{"compound": "In₂FeBiO₆", "space_group": "R3", "system": "at 300 K", "method": "r2SCAN+U", "phononic part of the thermal conductivity [W/m-K]": 4.1, "phonon thermal conductivity of the isotopically pure crystal [W/m-K]": 4.1, "phonon thermal conductivity κph in grains of size 100 nm [W/m-K]": 2.6, "thermal diffusivity α (lattice only) [mm²/s]": 1.6, "isochoric volumetric heat capacity [MJ/(m³ K)]": 2.64, "heat-capacity-weighted anharmonic phonon linewidth as a percentage of frequency": 3.3}
{"compound": "Y5Ru2O12", "space_group": "C2/m", "system": "at 600 K", "method": "DFT (r2SCAN)", "phononic part of the thermal conductivity [W/m-K]": 5.2, "phonon thermal conductivity of the isotopically pure crystal [W/m-K]": 5.2, "phonon thermal conductivity κph in grains of size 100 nm [W/m-K]": 3.8, "thermal diffusivity α (lattice only) [mm²/s]": 1.8, "isochoric volumetric heat capacity [MJ/(m³ K)]": 2.95, "heat-capacity-weighted anharmonic phonon linewidth as a percentage of frequency": 3.0}
{"compound": "ordered Hf₀.₇₅Zr₀.₂₅O₂", "space_group": "P1̄", "system": "at 600 K", "method": "DFT (r2SCAN)", "lattice thermal conductivity along the a axis [W/m-K]": 4.8, "κph ∥ b [W/m-K]": 4.3, "lattice thermal conductivity along [001] [W/m-K]": 5.3}
{"compound": "LaAs₂P", "space_group": "Pm", "system": "at 600 K", "method": "DFT (r2SCAN)", "remark": "metallic, and in good metals electrons carry most of the heat; the lattice part leaves out scattering by electrons, so may be too high", "phononic part of the thermal conductivity [W/m-K]": 2.6, "phonon thermal conductivity of the isotopically pure crystal [W/m-K]": 2.6, "phonon thermal conductivity κph in grains of size 100 nm [W/m-K]": 2.1, "thermal diffusivity α (lattice only) [mm²/s]": 1.5, "isochoric volumetric heat capacity [MJ/(m³ K)]": 1.71, "heat-capacity-weighted anharmonic phonon linewidth as a percentage of frequency": 2.7}
{"compound": "Rh2Al5", "space_group": "P63/mmc", "system": "at 600 K", "method": "DFT (r2SCAN)", "remark": "metallic, and in good metals electrons carry most of the heat; by r2SCAN, their part is 32 W/(m K) at 300 K; the lattice part leaves out scattering by electrons, so may be too high", "lattice thermal conductivity along the a axis [W/m-K]": 2.5, "κph ∥ b [W/m-K]": 2.5, "lattice thermal conductivity along [001] [W/m-K]": 3.0}
{"compound": "YScO3", "space_group": "Pnma", "system": "at 300 K", "method": "DFT (r2SCAN)", "phononic part of the thermal conductivity [W/m-K]": 3.7, "phonon thermal conductivity of the isotopically pure crystal [W/m-K]": 3.7, "phonon thermal conductivity κph in grains of size 100 nm [W/m-K]": 2.7, "thermal diffusivity α (lattice only) [mm²/s]": 1.4, "isochoric volumetric heat capacity [MJ/(m³ K)]": 2.66, "heat-capacity-weighted anharmonic phonon linewidth as a percentage of frequency": 3.4, "lab value": "YScO3 (cubic sesquioxide, Ia-3): thermal conductivity = 4.1 W/(m K) (single crystal, undoped)"}
{"compound": "IrBiY₂O₈", "space_group": "Cmmm", "system": "at 300 K", "method": "DFT (r2SCAN)", "phononic part of the thermal conductivity [W/m-K]": 14, "phonon thermal conductivity of the isotopically pure crystal [W/m-K]": 14, "phonon thermal conductivity κph in grains of size 100 nm [W/m-K]": 8.3, "thermal diffusivity α (lattice only) [mm²/s]": 5.8, "isochoric volumetric heat capacity [MJ/(m³ K)]": 2.39, "heat-capacity-weighted anharmonic phonon linewidth as a percentage of frequency": 1.4}
{"compound": "Ag2SnSiTe4", "space_group": "Fmm2", "system": "at 300 K", "method": "r2SCAN+rVV10", "lattice thermal conductivity along the a axis [W/m-K]": 0.52, "κph ∥ b [W/m-K]": 0.72, "lattice thermal conductivity along [001] [W/m-K]": 0.34}
{"compound": "AlCo₂Nb₂Sb", "space_group": "I4̄2d", "system": "at 600 K", "method": "DFT (r2SCAN)", "lattice thermal conductivity along the a axis [W/m-K]": 8.3, "κph ∥ b [W/m-K]": 8.3, "lattice thermal conductivity along [001] [W/m-K]": 7.4}
{"compound": "CoYSr₃O₆", "space_group": "R3̄c", "system": "at 300 K", "method": "r2SCAN+U", "phononic part of the thermal conductivity [W/m-K]": 7.5, "phonon thermal conductivity of the isotopically pure crystal [W/m-K]": 7.5, "phonon thermal conductivity κph in grains of size 100 nm [W/m-K]": 5.1, "thermal diffusivity α (lattice only) [mm²/s]": 3.0, "isochoric volumetric heat capacity [MJ/(m³ K)]": 2.48, "heat-capacity-weighted anharmonic phonon linewidth as a percentage of frequency": 1.4}
{"compound": "Ti₂Y₂O₅Te₂", "space_group": "I4/mmm", "system": "at 600 K", "method": "r2SCAN+rVV10", "remark": "metallic, and in good metals electrons carry most of the heat; the lattice part leaves out scattering by electrons, so may be too high", "lattice thermal conductivity along the a axis [W/m-K]": 4.0, "κph ∥ b [W/m-K]": 4.0}
{"compound": "CaBePO₄F", "space_group": "P2₁/c", "system": "at 300 K", "method": "DFT (r2SCAN)", "lattice thermal conductivity along the a axis [W/m-K]": 3.1, "κph ∥ b [W/m-K]": 4.3, "lattice thermal conductivity along [001] [W/m-K]": 4.4}